First-principles data

Q: What does strained cells' levels (r2SCAN, without spin-orbit coupling) give for Cu2MgO4 in I41/amd?
A: The holes' deformation potential is 0.9 eV.

Task: estimate the strained cells' levels (r2SCAN, without spin-orbit coupling) result for monoclinic ordered CuGaTe0.5Se1.5 in C2, monoclinic.
Answer: holes' deformation potential 2.1 eV

Q: What does strained cells' levels (r2SCAN, without spin-orbit coupling) give for orthorhombic NbI2Cl2 in Immm, orthorhombic?
A: The holes' deformation potential is 1.1 eV.

Task: estimate the strained cells' levels (r2SCAN, without spin-orbit coupling) result for orthorhombic AgZnGaTe3 in C2221, orthorhombic (temperature: 600, bands: hse06, carriers: holes, doping: 19).
Answer: holes' deformation potential 2.3 eV